DFT results

1. Hf3Al2 (space group P42/mnm): r2SCAN volume of the conventional unit cell (Z = 4) 391.6 Å³, volume per atom 19.58 Å³
2. F<sub>2</sub>I<sub>2</sub>LiY (space group R3m): PBE+D3(BJ) cell volume (hexagonal axes, Z = 3) 452.2 Å³
3. AgHfO<sub>5</sub>P (space group C2/c): BLYP unit cell volume (Z = 4) 445.4 Å³
4. Al<sub>3</sub>As<sub>2</sub>Ga<sub>3</sub>N<sub>4</sub> (space group P3m1): PET-OMat-S (machine-learned potential) unit-cell volume (12 atoms) 176.0 Å³, volume per atom 14.67 Å³
5. CuGePt<sub>2</sub> (space group Cmmm): r2SCAN cell volume V 114.4 Å³, number of formula units Z 2
6. PTi<sub>3</sub> (space group I-4): r2SCAN volume of the conventional unit cell 491.3 Å³, number of formula units Z 8
7. Au2O3 (space group Fdd2): r2SCAN unit-cell volume (Z = 8) 530.0 Å³
8. CoGaMg<sub>14</sub> (space group Amm2): r2SCAN cell volume V 671.0 Å³, number of formula units Z 2, volume per atom 20.97 Å³
9. NaPt (space group R-3m): r2SCAN cell volume (hexagonal axes, Z = 3) 99.06 Å³, volume per atom 16.51 Å³
10. As<sub>4</sub>Ca<sub>2</sub>SiSn (space group I-4): HSEsol cell volume 414.2 Å³, number of formula units Z 2
11. MoPt<sub>2</sub> (space group Immm): PBEsol volume of the conventional unit cell 89.20 Å³, number of atoms in the cell 6, volume per atom 14.87 Å³
12. chalcopyrite AlCuSe<sub>2</sub> (space group I-42d): LDA unit cell volume (16 atoms) 332.9 Å³